## InAl2NP2 in I-4m2, +2.25% shear strain between [100] and [001]
DFT (LDA) results
calculated smallest direct gap: 0.190 eV

## rhombohedral WS₂, uniaxially strained by +1.2% along [11-20]
DFT (LDA) results
calculated smallest direct gap: 1.921 eV
measured: unstrained WS2 (3R, R3m): smallest direct gap = 2.06 eV (77 K, A exciton transition energy, exciton binding not added)

## Cu₂ZnTiS₂Se₂ in Fmm2, No. 42
MS0 results
calculated smallest direct gap: 0.827 eV

## Cd2ICl3 in Cm
DD-r2SCANH results
calculated smallest direct gap: 4.571 eV